## Ra5Si2N6 (P212121), K on Ra's site
r2SCAN, against HSE06's band edges results
defect's deepest level, from the nearer band edge: 0.53 eV
dopant acceptor level above the valence-band top: 0.53 eV

## velikite (Cu2HgSnS4), interstitial Fe atom (Fe_i)
r2SCAN, against HSE06's band edges results
defect's deepest level, from the nearer band edge: 0.29 eV

## Cd8Te7Se (F-43m), interstitial Mn
r2SCAN+rVV10, against HSE06's band edges results
defect's deepest level, from the nearer band edge: 0.07 eV

## Sr4Bi2O (I4mm), Se at the Bi position (SeBi)
a hydrogen-like model (on r2SCAN+rVV10's band mass) results
remark: a hydrogen-like estimate
defect's deepest level, from the nearer band edge: 0.01 eV
Se's donor level below the conduction-band bottom: 0.01 eV